Calculated properties

When Y2SH4 [R-3m] is calculated with TM, the conventional cell volume (hexagonal axes) is 245.4 Å³ and the number of atoms in the cell is 21.